{"compound": "Cr3Si-type Mo₃Al", "system": "(310) surface", "method": "r2SCAN", "surface energy [J/m2]": 3.1}